Within AM05+U, CrFrSe2 [R-3m] is found to have a unit cell volume (hexagonal axes) of 324.4 Å³, a number of atoms in the cell of 12 and a volume per atom of 27.03 Å³. Within DFT-r2SCAN, CuRu2Ta [I-4m2] is found to have a unit cell volume (Z = 2) of 112.6 Å³ and a volume per atom of 14.07 Å³. Within SCAN, 3C-carborundum is found to have a unit cell volume of 82.45 Å³, a number of atoms in the cell of 8 and a volume per atom of 10.31 Å³. magnesiocoulsonite (V2MgO4) was studied in MACE-MPA-0 (machine-learned potential) (remark: not the ground state), where its unit cell volume (56 atoms) equals 637.9 Å³.